DFT results

K3Mg2PaSe6 [C2/m] by r²SCAN+rVV10 → formation energy -1.57 eV per atom